First-principles data

Calculations on BaCuGe (P63/mmc) with r2SCAN yield a total spin moment of 0.00 μB/formula unit.
Calculations on FeRh3Al2 (P4/mmm) with rSCAN yield a magnetic moment of 4.48 μB/formula unit.
Calculations on PtBi4 (P4/nbm) with r²SCAN+rVV10 yield a magnetic moment per formula unit of 0.00 μB.
Calculations on TaO<sub>2</sub>I<sub>2</sub> (I4/mmm, No. 139) with PBE yield a total magnetic moment per formula unit of 0.00 μB.
Calculations on Ba<sub>2</sub>IrGa (P2<sub>1</sub>/m, No. 11) with r2SCAN yield a magnetic moment per formula unit of 0.00 μB.
With HSE06, we obtain for FeIr<sub>2</sub>Rh<sub>2</sub> (Cm, No. 8) (remark: not the ground state) a total magnetic moment of 4.22 μB per formula unit.
Calculations on Cs<sub>2</sub>MnTe<sub>2</sub> (Ibam, No. 72) with r2SCAN (remark: other calculations of this phase find no net moment) yield a total magnetic moment per formula unit of 5.00 μB.
With r2SCAN, we obtain for Ca<sub>3</sub>In<sub>4</sub>Ga<sub>2</sub>As<sub>6</sub> (C2/m, No. 12) a net moment of 0.00 μB per formula unit.
With r²SCAN+rVV10, we obtain for Na2OsTaO6 (P21/c) a net magnetic moment of 0.00 μB per formula unit.
With r2SCAN, we obtain for CaCoIn<sub>4</sub> (Cmcm, No. 63) a magnetic moment per formula unit of 0.00 μB.
With HSE06, we obtain for MnAu2Al (Pmmm) a total magnetic moment of 0.00 μB per formula unit.
Calculations on RbMgMnCl<sub>5</sub> (C2/c, No. 15) with r²SCAN+U+rVV10 yield a magnetic moment of 0.00 μB/formula unit.